Simulation summary

crystal	space group	method	formation energy [eV per atom]	measured
Rb2PbCl6	Fm-3m	MACE-MPA-0 (machine-learned potential)	-1.44	formation enthalpy = -1293 kJ/mol (single crystal, 298 K)